[DFT-PBEsol] B2CSe (space group I-42d): conventional cell volume (Z = 4) = 155.7 Å³